According to r2SCAN+rVV10, C10H14CuN2O7S2 in P-1 has a shortest H–O distance of 0.97 Å, a shortest H–C distance of 1.08 Å, a shortest N–C distance of 1.34 Å, a shortest O–S distance of 1.46 Å, a shortest C–S distance of 1.77 Å and a shortest Cu–O distance of 1.96 Å.

According to r²SCAN, intermetallic Mn14FeGa in Cmmm has a shortest Mn–Fe distance of 2.58 Å, a distance between nearest manganese atoms of 2.60 Å and a shortest Mn–Ga distance of 2.61 Å.

According to r²SCAN, the vanadium nickel silicide V2NiSi2 in C2/m has a shortest Ni–Si distance of 2.16 Å and a shortest V–Si distance of 2.47 Å.

At the r²SCAN level, the calcium yttrium fluoride CaY2F8 in C2/m shows a shortest Y–F distance of 2.25 Å and a shortest Ca–F distance of 2.36 Å.

At the r²SCAN level, intermetallic ZrFe6Al6 in Immm shows a distance between nearest iron atoms of 2.46 Å, a shortest Fe–Al distance of 2.51 Å and a shortest Zr–Al distance of 2.85 Å.

At the r²SCAN level, the tantalum platinum nitride Ta3PtN in P2_1/m shows a shortest Ta–N distance of 2.14 Å and a shortest Ta–Pt distance of 2.75 Å.

At the r2SCAN+U level, the copper chromium oxide CuCr3O8 in C2/m shows a shortest Cr–O distance of 1.61 Å and a shortest Cu–O distance of 1.98 Å.

According to r²SCAN, intermetallic Au2CuGa in Fm-3m has a shortest Au–Cu distance of 2.71 Å and a shortest Au–Ga distance of 2.71 Å.

According to r2SCAN+rVV10, CaHAsO4·H2O in Pbcn has a shortest H–O distance of 0.97 Å, a shortest As–O distance of 1.66 Å and a shortest Ca–O distance of 2.34 Å.

At the r²SCAN level, intermetallic Sr2PdPtZn in Imm2 shows a shortest Pt–Zn distance of 2.60 Å, a shortest Pd–Zn distance of 2.64 Å and a shortest Sr–Pt distance of 3.19 Å.

At the r2SCAN+rVV10 level, Sc2Ba3O5I2 in I4/mmm shows a shortest Sc–O distance of 1.96 Å, a shortest Ba–O distance of 2.70 Å and a shortest Ba–I distance of 3.45 Å.

At the r²SCAN level, intermetallic Mg6Cu2Zn in Immm shows a distance between nearest copper atoms of 2.39 Å, a shortest Mg–Cu distance of 2.60 Å, a shortest Cu–Zn distance of 2.69 Å and a shortest Mg–Zn distance of 2.85 Å.